Calculated properties

Q: What does MACE-MPA-0 (machine-learned potential) give for Li2InPb (Fm-3m)?
A: The unit cell volume is 344.2 Å³, the number of atoms in the cell is 16 and the volume per atom is 21.51 Å³.

Q: What does PET-OMat-S (machine-learned potential) give for V2IrC (R-3m)?
A: The unit cell volume (hexagonal axes) is 139.7 Å³, the number of formula units Z is 3 and the volume per atom is 11.64 Å³.

Task: estimate the DFT-PBEsol result for LaRhAs (P63/mmc).
Answer: unit cell volume (Z = 2) 127.7 Å³

Q: What does r2SCAN+rVV10 give for Ba31Se32 (Amm2)?
A: The unit cell volume is 4602 Å³ and the number of atoms in the cell is 126.

Task: estimate the PET-OMat-S (machine-learned potential) result for Fe3AlSi2 (P4/mmm).
Answer: unit cell volume 65.14 Å³ and number of formula units Z 1

Task: estimate the GFN1-xTB (tight binding) result for Ge3C (P3m1).
Answer: unit cell volume 74.22 Å³ and number of atoms in the cell 4

Q: What does DFT (r2SCAN) give for Li2HgZnCl6 (R3)?
A: The unit cell volume (hexagonal axes, 30 atoms) is 621.9 Å³ and the volume per atom is 20.73 Å³.

Task: estimate the DFT-PBEsol result for ScCr5 (C2/m).
Answer: unit cell volume (Z = 2) 148.9 Å³ and volume per atom 12.41 Å³

Q: What does r2SCAN+rVV10 give for CsRhAs (P4/nmm)?
A: The unit cell volume is 198.7 Å³, the number of atoms in the cell is 6 and the volume per atom is 33.11 Å³.

Q: What does PET-OMAD-S (machine-learned potential) give for Ta2Nb3W (Cmmm)?
A: The unit cell volume is 206.8 Å³ and the number of formula units Z is 2.

Task: estimate the DFT-PBEsol result for Cu2SbSe4 (I-42m).
Answer: unit cell volume (14 atoms) 323.3 Å³ and volume per atom 23.09 Å³

Task: estimate the DFT (r2SCAN) result for SrCa2NAs (P4/mmm).
Answer: unit cell volume 115.1 Å³ and number of atoms in the cell 5

Task: estimate the PET-OMAD-S (machine-learned potential) result for Sc5PdIn4 (P4/mmm).
Answer: unit cell volume (10 atoms) 208.0 Å³

Task: estimate the hybrid DFT (HSE06) result for Ba2ZrSnO6 (Fm-3m).
Answer: unit cell volume 574.1 Å³, number of atoms in the cell 40 and volume per atom 14.35 Å³

Q: What does DFT (r2SCAN) give for Mg3Hg2SeTe4 (R3m)?
A: The unit cell volume (hexagonal axes) is 988.4 Å³ and the number of formula units Z is 3.

Q: What does DFT (r2SCAN) give for BaInAlO4 (I4mm)?
A: The unit cell volume is 183.4 Å³, the number of atoms in the cell is 14 and the volume per atom is 13.10 Å³.